crystal  space group  method  heat of formation [eV per atom]
FeAgBr4  P-42c, no. 112  r2SCAN+U+rVV10  -0.55